buetschliite (K2CaC2O6); DFT-PBEsol; unit cell volume (hexagonal axes) 449.0 Å³; number of formula units Z 3
Bi5AsSe3Te3 (P3m1, No. 156); GFN1-xTB (tight binding); unit cell volume 326.8 Å³; number of formula units Z 1
HgZnS2 (P3m1); Stillinger-Weber (force field); unit cell volume 89.25 Å³; number of atoms in the cell 4; volume per atom 22.31 Å³
tantalum manganese aluminum arsenide TaMn6Al3As3 (P-6m2, No. 187); PET-OMat-S (machine-learned potential); unit cell volume (13 atoms) 182.1 Å³; volume per atom 14.01 Å³
RhAsSe (Pca21, No. 29); r2SCAN+rVV10; unit cell volume (12 atoms) 210.6 Å³
sodium tin fluoride Na2SnF6 (P42/mnm, No. 136); r2SCAN+rVV10; unit cell volume (Z = 2) 251.1 Å³
lead cadmium selenide Pb3Cd2Se5 (C2/m, No. 12); DFT-PBEsol; unit cell volume 517.2 Å³; number of atoms in the cell 20; volume per atom 25.86 Å³
tin copper oxide SnCuO2 (P4/nmm, No. 129); DFT (LDA); unit cell volume 122.3 Å³; number of atoms in the cell 8
rhombohedral NaAsF6 (R-3); DFT (r2SCAN); unit cell volume (hexagonal axes, 24 atoms) 324.5 Å³
HfGeSi4N8 (R3m); PET-OMAD-S (machine-learned potential); unit cell volume (hexagonal axes, Z = 3) 395.9 Å³; volume per atom 9.426 Å³
calcium zirconium titanium oxide Ca2ZrTiO6 (P4/mmm, No. 123); rigid-ion Morse (force field); unit cell volume 128.4 Å³; number of atoms in the cell 10
ordered HgS0.8Se0.2 (R3m, No. 160); vdW-DF-cx; unit cell volume (hexagonal axes) 778.4 Å³; number of atoms in the cell 30; volume per atom 25.95 Å³
α-Ti (P63/mmc, No. 194); DFT-PBEsol; unit cell volume 33.35 Å³; number of atoms in the cell 2
La8Mg2Zn (C2/m); DFT (r2SCAN); unit cell volume 735.5 Å³; number of atoms in the cell 22; volume per atom 33.43 Å³
K3RbAg2Bi2 intermetallic (Pm, No. 6); LC-ωPBE; unit cell volume 290.5 Å³; number of formula units Z 1
HgZn4S4Te (R3m, No. 160); PET-MAD-S 1.6+D3(BJ) (machine-learned potential); unit cell volume (hexagonal axes) 663.4 Å³; number of formula units Z 3
Hf4WCN4 (I4mm, No. 107); DFT-PBEsol; unit cell volume (20 atoms) 224.4 Å³; volume per atom 11.22 Å³
Mo6Al7 intermetallic (R-3m, No. 166); PET-OMat-S (machine-learned potential); unit cell volume (hexagonal axes) 586.6 Å³; number of atoms in the cell 39
barium strontium zirconium oxide BaSrZr2O6 (Amm2, No. 38); BLYP; unit cell volume 307.5 Å³; number of formula units Z 2
PbSn4S5 (I4/mmm); MACE-MPA-0 (machine-learned potential); unit cell volume (20 atoms) 510.9 Å³
Y2ZnInAl (P21/m); DFT (r2SCAN); unit cell volume (Z = 2) 235.4 Å³; volume per atom 23.54 Å³
barium yttrium copper oxide Ba10Y5Cu15O33 (P-1, No. 2); DFT (r2SCAN); unit cell volume (Z = 1) 877.6 Å³; volume per atom 13.93 Å³
lithium beryllium hydride LiBeH3 (P-1, No. 2); DFT (r2SCAN); unit cell volume 94.50 Å³; number of formula units Z 2
Fe3CoB2 (Fmm2); MACE-MPA-0 (machine-learned potential); unit cell volume 213.8 Å³; number of formula units Z 4